We ran r2SCAN with spin–orbit coupling on monoclinic potassium silver strontium chloride K₂Ag₂SrCl₆ in C2/m and found that its spin splitting of the valence band is 0.00 meV, its linear-in-k valence-band spin-splitting parameter is 0.00 eV Å, its CB spin splitting is 0.00 meV and its coefficient α of the linear-in-k spin splitting in the conduction band is 0.00 eV Å.
We ran r2SCAN+rVV10 on triclinic C₄H₁₂Cl₃N₄O₂Rh in P1̄ and found that its Bader partial charge averaged over Rh sites is 1.18 e, its Bader partial charge averaged over C sites is 0.66 e, its Bader partial charge averaged over O sites is -0.81 e, its Bader partial charge averaged over N sites is -0.94 e, its Bader partial charge averaged over H sites is 0.28 e and its Bader partial charge averaged over Cl sites is -0.62 e.
When a Sb(0001) [R3̄m]/K₂S(111) [Fm3̄m] Schottky contact is calculated with r2SCAN+rVV10 with HSE06 band edges (remark: this method failed a lab check: a barrier's change between two metals on one substrate), the barrier height ΦBn is 2.79 eV and the barrier height ΦBp is 0.57 eV.
We ran HSE on monoclinic TlPaOBr₄ in C2/m and found that its computed energy band gap is 3.31 eV.
When monoclinic yttrium aluminum nitride YAl₃N₄ in Cm is calculated with r²SCAN, the highest electromechanical coupling k² in the thickness-shear mode is 22.2 %, the largest effective e31 of a substrate-clamped film is 1.63 C/m2 and the energy harvesting figure of merit in the optimum orientation is 24.3 GPa.
We ran r2SCAN+U on rhombohedral MgCrTi(PO₄)₃ in R3c and found that its Cr NQCC (absolute value) is 2.26 MHz, its max. NQR freq. (Cr) is 1.13 MHz, its Vzz(Ti) is 0.38 ×10²¹ V/m², its η of the EFG at Ti is 0.00, its Ti NQCC (absolute value) is 2.29 MHz and its max. NQR freq. (Ti) is 0.492 MHz.
When Fm-3m Au(110) on P42/mnm Bi2MgO6(110) is calculated with r2SCAN+rVV10 with HSE06 band edges (remark: this method failed a lab check: a barrier's change between two metals on one substrate), the barrier height ΦBn is -0.87 eV and the barrier height ΦBp is 1.93 eV.
When tetragonal intermetallic Ba₈AuBi₅ in I4̄ is calculated with HSE, the computed energy band gap is 1.02 eV.
We ran r²SCAN on orthorhombic yttrium vanadium oxide Y₃VO₇ in C222₁ and found that its refractive index na (E ∥ a) is 2.239, its index of refraction for b-polarized light is 2.279 and its refractive index for light polarized along the c axis is 2.336.
When a (011̄2)-oriented surface of rhombohedral titanium vanadium oxide TiVO₃ in R3̄ (top layer O, then O and TiV) is calculated with r2SCAN+U, the O surface-atom displacement along the outward normal, referenced to the slab center is -0.03 Å.
When trigonal potassium bismuth magnesium fluoride KBiMgF₆ in P3̄1c is calculated with r²SCAN, the energy separation between the two highest valence bands is 0.00 eV.
When Y₂SiO₅(101̄) [C2/c]/CdTe(100) [F4̄3m] is calculated with r2SCAN+rVV10, the interface separation energy is 0.64 J/m2, the d_min (film–substrate) is 2.30 Å and the interfacial dipole is -0.60 eV.
We ran r²SCAN on a dilute Cu dopant in tetragonal neptunium cobalt carbide NpCoC in P4₂/mmc and found that its solution energy of Cu is 0.14 eV, its heat of solution of copper at its solubility limit is 0.16 eV, its lattice volume change per dissolved copper atom is 1.0 Å³ and its excess of the dissolution enthalpy at saturation over its element-referenced value is 0.02 eV.
We ran r²SCAN on SnTa2O6 in C2/m (remark: has imaginary modes; without LO-TO splitting) and found that its maximum zone-center phonon frequency (no LO-TO splitting) is 820 cm-1.
When hexagonal intermetallic Sc₆RuBi₂ in P6̄2m is calculated with HSE12s, the average DOS within approximately ±0.4 eV of the Fermi level is 0.751 states/eV per atom.
We ran r2SCAN+rVV10 with HSE06 band edges on P4/nmm LaOBr(001) on I4/mmm Ba2ZrO4(001) and found that its ΔEv (LaOBr relative to Ba₂ZrO₄) is -2.69 eV and its ΔEc (LaOBr relative to Ba₂ZrO₄) is -2.28 eV.
When K2NiF4-type Ca2GeO4 in I4/mmm (+1% uniaxial strain along [110]) is calculated with r²SCAN, the energy relative to the unstrained structure is 0.713 meV atom⁻¹ and the tension-positive uniaxial stress is 2.244 GPa.
We ran r2SCAN+rVV10 shifted to the HSE06 gap on orthorhombic hafnium tin sulfide HfSnS₃ in Pnma and found that its refractive index na at 589 nm is 3.24, its refractive index n along [010] at λ = 589 nm is 3.29 and its nc(589 nm) is 3.18.
When monoclinic Bi₃Te₄O₁₀Cl₅ in C2/m is calculated with r2SCAN+rVV10, the stiffness coefficient c44 is 15.4 GPa, the stiffness coefficient c55 is 11.4 GPa, the stiffness coefficient c66 is 26.6 GPa, the stiffness coefficient c15 is -1.6 GPa, the stiffness coefficient c25 is -2.8 GPa and the stiffness coefficient c35 is -7.4 GPa.
When tetragonal intermetallic Fe₃Co₅ in P4/mmm is calculated with r²SCAN, the bulk modulus B is 201 GPa.
When triclinic iridium selenide IrSe₂ in P1̄ is calculated with r2SCAN+rVV10, the computed 1L band gap is 1.05 eV, the computed minimum direct band gap of the monolayer is 1.17 eV and the computed SOC-included band gap Eg of the monolayer is 1.03 eV.
When monoclinic intermetallic Ba₃PdAu in C2/m is calculated with r²SCAN, the interband imaginary permittivity ε″ at 3 eV is 7.4 and the interband imaginary permittivity ε″ at 5 eV is 4.7.
When the TiN(001)/ZnAl₂O₄(001) (spinel type) interface is calculated with r2SCAN+rVV10 (remark: this method failed a lab check: a work of adhesion's change between two substrates), the work of interfacial separation per unit area is 2.37 J/m2 and the adhesion energy Wad (capped at twice the metal's surface energy) is 2.37 J/m2.
We ran r²SCAN on orthorhombic intermetallic ScCu₅Au₆ in Cmmm and found that its plasma frequency is 5.67 eV, its √⟨v_F²⟩ is 6.96 ×10⁵ m/s, its product of resistivity and mean free path is 11.4 ×10⁻¹⁶ Ω m², its lowest plasma frequency ωp is 5.29 eV, its maximum plasma frequency is 5.87 eV and its figure of merit ρλ along the optimal transport axis is 10.9 ×10⁻¹⁶ Ω m².
We ran r²SCAN on orthorhombic strontium hafnium oxide SrHfO₃ in Pnma (at a temperature of 300 K) and found that its lattice thermal conductivity along the a axis is 4.6 W/(m·K), its κL,b is 4.5 W/(m·K) and its lattice thermal conductivity along the c axis is 4.4 W/(m·K). Measurements on it find a thermal conductivity of 5.2 W/(m K) (orthorhombic perovskite, polycrystal, 298 K, corrected to full density).
When orthorhombic gallium vanadium oxide GaVO₄ in Cmcm is calculated with r²SCAN, the heat of formation is -2.33 eV per atom.
When the Cu(111)/Y₂O₃(110) (bixbyite type) interface is calculated with r2SCAN+rVV10, the separation between the metal and substrate slabs is 2.12 Å.
When monoclinic C₁₅H₁₄O₃ in Pc is calculated with r2SCAN+rVV10, the number of electrons in occupied 2p states per C atom is 2.8, the occupied C 2p band center relative to the valence band maximum is -5.43 eV, the number of electrons in occupied 1s states per H atom is 0.7, the occupied H 1s band center relative to the valence band maximum is -5.89 eV, the number of electrons in occupied 2p states per O atom is 4.3 and the occupied O 2p band center relative to the valence band maximum is -4.20 eV.
We ran r²SCAN on a (010)-oriented surface of kroehnkite Na₂Cu(SO₄)₂·2H₂O (top layer H, then O) and found that its surface energy is 0.28 J/m2.
We ran r2SCAN with HSE06 band edges on the InGaP₂(110)–Au₅Sn interface (remark: this method failed its lab check) and found that its barrier height ΦBn is 1.08 eV and its barrier height ΦBp is 0.65 eV.
When PtAuSn2 in Pmmn is calculated with r²SCAN, the CIE L* is 82, the a* (CIELAB colour) is 1, the CIELAB b* is 4 and the C* value in CIELAB color space is 4.
We ran r2SCAN+U and HSE06 on orthorhombic calcium vanadium oxide CaV₄O₁₀ in Pmm2 (remark: signs depend on the cell's orientation) and found that its piezoelectric matrix element e15 (stress-charge form) is 0.06 C/m2, its piezoelectric matrix element e24 (stress-charge form) is -0.16 C/m2, its piezoelectric matrix element e31 (stress-charge form) is 0.11 C/m2, its piezoelectric matrix element e32 (stress-charge form) is -0.05 C/m2 and its piezoelectric matrix element e33 (stress-charge form) is 0.12 C/m2.